Simulation summary

[r2SCAN] BaHg₂Sn₂ (P4/nmm): volume of the unit cell = 297.2 Å³, number of atoms in the cell = 10
[vdW-DF2] BaSnS2 (P21/c) (remark: it relaxed far from the starting structure): volume of the unit cell (16 atoms) = 527.7 Å³
[PET-OMat-S (machine-learned potential)] Cs₂K₂Mg₄Bi₃Sb (I4mm): volume of the unit cell = 899.9 Å³, number of formula units Z = 2
[TM] Mg₃S₂Se (Imm2): volume of the unit cell = 281.7 Å³, number of formula units Z = 2
[r2SCAN+SOC] SrZn₅ (F4̄3m): volume of the unit cell (Z = 4) = 447.3 Å³
[r2SCAN] CaMgHg (Pnma): volume of the unit cell = 310.3 Å³, number of atoms in the cell = 12
[PET-OMat-S (machine-learned potential)] CsK₂GaCl₆ (Fm3̄m): volume of the unit cell = 1407 Å³, number of formula units Z = 4
[r2SCAN] CuTiO3 (P-1): volume of the unit cell (10 atoms) = 105.2 Å³